First-principles data

1. Rh2CuAl [Fm-3m]: r2SCAN conventional cell volume (16 atoms) 207.3 Å³, volume per atom 12.96 Å³